DFT results

With DFT-HSE06, we obtain for orthorhombic Cd1 K2 Se2 Si1 Te2 [Fmm2] a theoretical band gap of 2.40 eV.

Calculations on tetragonal intermetallic ZrTi2Pd [P4/mmm] with DFT-r2SCAN (remark: metallic, and in good metals electrons carry most of the heat) yield an electron thermal conductivity ke at 300 K (WF law) of 18 W/m·K, a Pugh ratio (K/G) of 2.27, a speed of longitudinal sound waves of 5.39 km/s, a transverse acoustic velocity of 2.84 km/s, a mean acoustic wave velocity of 3.17 km/s, a θ_Debye of 362 K and a minimum lattice thermal conductivity κ_min of 0.91 W/m·K.

With r²SCAN+U, we obtain for BaPuTi2O6 [P4/mmm] a theoretical Eg^SOC of 0.00 eV.

With DFT-r2SCAN, we obtain for tetragonal intermetallic BaIrZn2Al [P4/mmm] a density of electronic states at εF of 0.27 per eV per atom.

Calculations on Mg3Pd3Zn2 [Immm] with DFT-r2SCAN yield a density of electronic states at εF of 0.24 per eV per atom.

With r²SCAN+rVV10, we obtain for monoclinic calcium protactinium plutonium arsenide (Ca3Pa2PuAs6) [C2/m] a Pa–As nearest-neighbor distance of 2.86 Å, a Pu–As nearest-neighbor distance of 2.95 Å and a Ca–As nearest-neighbor distance of 2.96 Å.

With r²SCAN+U, we obtain for monoclinic zinc cobalt oxide (ZnCoO3) [C2/c] an average self-force constant of Zn of 181 N/m, an average self-force constant of Co of 502 N/m and an average self-force constant of O of 251 N/m.

Calculations on KNbO(P2O7) [P21/c] with DFT-r2SCAN (remark: without LO-TO splitting) yield a highest optical phonon frequency at Γ of 1291 cm⁻¹.

With PBEsol+D3, we obtain for Ga4TeSe3 [Cm] a harmonic average of the effective mass of holes over crystal directions of 0.318 m0.

With DFT-HSE06, we obtain for the Al(Zr) defect in rhombohedral scandium indium zirconium selenide (Sc3In3ZrSe8) [R-3m] a (−1/0) defect level above the top of the valence band of 0.00 eV and a (−1/0) defect level below the bottom of the conduction band of 0.29 eV.

With DFT-r2SCAN, we obtain for monoclinic intermetallic HfNb8(11-3) surface [C2/m] (terminated by HfNb8 over HfNb8) a surface energy σ of 2.15 J m⁻².

Calculations on monoclinic potassium bismuth scandium telluride (K2BiScTe4) [P2/m] (at 300 K) with r²SCAN+rVV10 yield a lattice thermal conductivity κL of an individual 100 nm crystallite along the a axis of 1.5 W/m·K, a single-grain lattice thermal conductivity κl (b axis, 100 nm grain) of 1.9 W/m·K and a c-axis κph within one 100 nm crystallite of 1.1 W/m·K.